## Hf3Bi2Sb (041) (#63)
r2SCAN+rVV10 results
surface energy: 1.14 J/m²

## MgZn2-type CeOs2 (10-10), 13.8 Å thick
DFT (PBEsol) results
surface energy: 2.29 J/m²

## Lu3Zr2Bi3 (11-20) (#193)
r2SCAN+rVV10 results
surface energy: 1.31 J/m²

## Ta3Mo (P21/m), (010) surface, 6.9 Å film
DFT (PBEsol) results
surface energy: 2.82 J/m²